DFT results

Formula	Space group	Method	Result
EuMg$_2$Sb$_2$	P-3m1, trigonal	r2SCAN+rVV10	elastic constant (C11) 87.8 GPa; elastic constant (C12) 27.6 GPa; elastic constant (C13) 23.1 GPa; elastic constant (C33) 72.9 GPa; elastic constant (C44) 34.7 GPa; elastic constant (C14) 7.1 GPa
Ba$_2$Ge$_2$Te$_5$	Pna2$_1$, orthorhombic	Boltzmann equation in r2SCAN+rVV10	share of the lattice thermal conductivity that is tunnelling between modes at 300 K by the Boltzmann equation in r2SCAN 16.76 %; ratio of the best direction's lattice thermal conductivity to the worst's at 300 K by the Boltzmann equation in r2SCAN 1.15; lattice thermal conductivity in its worst direction at 300 K by the Boltzmann equation in r2SCAN 0.78 W/(m K); mean width of the phonons, as a share of their frequency, at 300 K by the Boltzmann equation in r2SCAN 1.55 %; mean lattice thermal conductivity at 300 K by the Boltzmann equation in r2SCAN 0.82 W/(m K); mean lattice thermal conductivity in r2SCAN with dispersion forces at 300 K in grains of 20 nm 0.440 W/(m K)